Ba2C2At [#15]; r2SCAN+rVV10; interband ε2 (0.5 eV) 6.8; interband ε2 (0.75 eV) 4.8; interband ε2 (1 eV) 2.5; interband ε2 (1.25 eV) 4.6; interband ε2 (1.5 eV) 3.5; interband ε2 (2 eV) 2.4
SrCu2Ga3 [#63]; r2SCAN; interband ε2 (3 eV) 18; interband ε2 (5 eV) 5.9
Ba2MgIn4Sn3 [#115]; r2SCAN; interband ε2 (0.5 eV) 40; interband ε2 (0.75 eV) 34; interband ε2 (1 eV) 32; interband ε2 (1.25 eV) 33; interband ε2 (1.5 eV) 30; interband ε2 (2 eV) 23
CaMo6Te8 [#148]; r2SCAN+rVV10; interband ε2 (0.5 eV) 13; interband ε2 (0.75 eV) 12; interband ε2 (1 eV) 7.6; interband ε2 (1.25 eV) 5.2; interband ε2 (1.5 eV) 6.5; interband ε2 (2 eV) 12
Mg5Zn2In [I4/mcm]; r2SCAN; interband ε2 (0.5 eV) 174; interband ε2 (0.75 eV) 104; interband ε2 (1 eV) 70; interband ε2 (1.25 eV) 43; interband ε2 (1.5 eV) 33; interband ε2 (2 eV) 17
Np2ClF6 [#71]; r2SCAN+U; interband ε2 (0.5 eV) 0.02; interband ε2 (0.75 eV) 0.05; interband ε2 (1 eV) 0.12; interband ε2 (1.25 eV) 0.27; interband ε2 (1.5 eV) 0.02; interband ε2 (2 eV) 0.05
Zr3Bi2Te [#63]; r2SCAN; interband ε2 (0.5 eV) 23; interband ε2 (0.75 eV) 32; interband ε2 (1 eV) 31; interband ε2 (1.25 eV) 28; interband ε2 (1.5 eV) 26; interband ε2 (2 eV) 22
YSb3 [#25]; r2SCAN+rVV10; interband ε2 (3 eV) 15; interband ε2 (5 eV) 8.8
HfRhSn [#216]; r2SCAN; interband ε2 (0.5 eV) 29; interband ε2 (0.75 eV) 8.0; interband ε2 (1 eV) 2.9; interband ε2 (1.25 eV) 1.9; interband ε2 (1.5 eV) 1.6; interband ε2 (2 eV) 1.0
Sr5Ga2 [Ibam]; r2SCAN; interband ε2 (3 eV) 6.7; interband ε2 (5 eV) 2.4
Sn5Sb4Se [I4/mmm]; r2SCAN+rVV10; interband ε2 (0.5 eV) 102; interband ε2 (0.75 eV) 57; interband ε2 (1 eV) 44; interband ε2 (1.25 eV) 49; interband ε2 (1.5 eV) 46; interband ε2 (2 eV) 27
RhIr2Cu [#12]; r2SCAN; interband ε2 (3 eV) 16; interband ε2 (5 eV) 6.0
BaPd2Sb2 [P21/m]; r2SCAN+rVV10; interband ε2 (3 eV) 8.0; interband ε2 (5 eV) 7.7
Ca2NiC2 [#15]; r2SCAN; interband ε2 (3 eV) 5.7; interband ε2 (5 eV) 4.1
MgZr2TaN4 [#10]; r2SCAN; interband ε2 (3 eV) 1.8; interband ε2 (5 eV) 4.0
CaY3Si8 [#115]; r2SCAN; interband ε2 (0.5 eV) 67; interband ε2 (0.75 eV) 36; interband ε2 (1 eV) 29; interband ε2 (1.25 eV) 27; interband ε2 (1.5 eV) 24; interband ε2 (2 eV) 21
ScZrPd2Sn2 [#160]; r2SCAN; interband ε2 (0.5 eV) 30; interband ε2 (0.75 eV) 11; interband ε2 (1 eV) 4.6; interband ε2 (1.25 eV) 2.8; interband ε2 (1.5 eV) 6.1; interband ε2 (2 eV) 13
YRh2Ga [#166]; r2SCAN; interband ε2 (3 eV) 9.7; interband ε2 (5 eV) 6.9
ZrPd12Al3 [P4/mmm]; r2SCAN; interband ε2 (0.5 eV) 59; interband ε2 (0.75 eV) 41; interband ε2 (1 eV) 26; interband ε2 (1.25 eV) 22; interband ε2 (1.5 eV) 23; interband ε2 (2 eV) 36
Ir2FeAl [#123]; r2SCAN; interband ε2 (0.5 eV) 27; interband ε2 (0.75 eV) 20; interband ε2 (1 eV) 30; interband ε2 (1.25 eV) 35; interband ε2 (1.5 eV) 28; interband ε2 (2 eV) 30
MgPtCuGa [F-43m]; r2SCAN; interband ε2 (0.5 eV) 39; interband ε2 (0.75 eV) 36; interband ε2 (1 eV) 11; interband ε2 (1.25 eV) 5.5; interband ε2 (1.5 eV) 3.5; interband ε2 (2 eV) 3.0
Hf3NiCu2Al3 [P-62m]; r2SCAN; interband ε2 (0.5 eV) 45; interband ε2 (0.75 eV) 50; interband ε2 (1 eV) 39; interband ε2 (1.25 eV) 32; interband ε2 (1.5 eV) 28; interband ε2 (2 eV) 21
Ag4Zn4In [I4/mmm]; r2SCAN; interband ε2 (3 eV) 8.7; interband ε2 (5 eV) 3.0
Cu3MgNi4O12 [#204]; r2SCAN+U; interband ε2 (3 eV) 7.8; interband ε2 (5 eV) 3.8
Pd8Bi2Sb [#71]; r2SCAN; interband ε2 (0.5 eV) 84; interband ε2 (0.75 eV) 51; interband ε2 (1 eV) 31; interband ε2 (1.25 eV) 27; interband ε2 (1.5 eV) 24; interband ε2 (2 eV) 17
Au8Zn2Al3 [#65]; r2SCAN; interband ε2 (0.5 eV) 110; interband ε2 (0.75 eV) 75; interband ε2 (1 eV) 60; interband ε2 (1.25 eV) 37; interband ε2 (1.5 eV) 22; interband ε2 (2 eV) 12
NiAl14 [#136]; r2SCAN; interband ε2 (0.5 eV) 324; interband ε2 (0.75 eV) 189; interband ε2 (1 eV) 129; interband ε2 (1.25 eV) 78; interband ε2 (1.5 eV) 50; interband ε2 (2 eV) 25
PtCu7 [Fm-3m]; r2SCAN; interband ε2 (0.5 eV) 37; interband ε2 (0.75 eV) 92; interband ε2 (1 eV) 46; interband ε2 (1.25 eV) 29; interband ε2 (1.5 eV) 23; interband ε2 (2 eV) 16
Nb2V3Rh [#194]; r2SCAN; interband ε2 (0.5 eV) 99; interband ε2 (0.75 eV) 60; interband ε2 (1 eV) 47; interband ε2 (1.25 eV) 45; interband ε2 (1.5 eV) 38; interband ε2 (2 eV) 33
LiSr2Pd4As3 [#115]; r2SCAN; interband ε2 (3 eV) 8.2; interband ε2 (5 eV) 5.1
YScGa3 [#63]; r2SCAN; interband ε2 (3 eV) 11; interband ε2 (5 eV) 11
MgAg8Sn2 [#71]; r2SCAN; interband ε2 (3 eV) 6.2; interband ε2 (5 eV) 3.4